{"compound": "Nd2Ni7P4", "space_group": "Pmn21, No. 31", "method": "PBEsol", "electron-phonon coupling strength": 0.32, "relative contribution of the three lowest phonon branches to λ [%]": 6, "superconducting Tc without 4f moments [K]": 0.00, "Tc (anisotropic gap, no 4f moments) [K]": 0.00, "electronic heat capacity coefficient renormalised by electron-phonon coupling [mJ/(K² mol of formula units)]": 24, "sum of the spin-up and spin-down DOS at the Fermi energy [per eV per atom]": 0.60}
{"compound": "MgAgZn4", "space_group": "F-43m, No. 216", "method": "r2SCAN", "electron-phonon coupling strength": 0.37, "relative contribution of the three lowest phonon branches to λ [%]": 26, "superconducting transition temperature [K]": 0.12, "superconducting critical temperature Tc (anisotropic calculation) [K]": 0.13, "McMillan Tc [K]": 0.14, "superconducting transition temperature from the Allen–Dynes formula [K]": 0.14}
{"compound": "eta-Nb3Ni2Si", "method": "r2SCAN", "electron-phonon coupling strength": 0.68, "relative contribution of the three lowest phonon branches to λ [%]": 19, "superconducting transition temperature [K]": 3.7, "superconducting critical temperature Tc (anisotropic calculation) [K]": 4.0, "McMillan Tc [K]": 4.1, "superconducting transition temperature from the Allen–Dynes formula [K]": 4.2}
{"compound": "BaCa2Ag2Sn2", "space_group": "R-3m", "method": "PBEsol with spin–orbit coupling", "electron-phonon coupling strength": 0.13, "relative contribution of the three lowest phonon branches to λ [%]": 23, "superconducting transition temperature [K]": 0.00, "superconducting critical temperature Tc (anisotropic calculation) [K]": 0.00, "electronic heat capacity coefficient renormalised by electron-phonon coupling [mJ/(K² mol of formula units)]": 3.5, "sum of the spin-up and spin-down DOS at the Fermi energy [per eV per atom]": 0.19}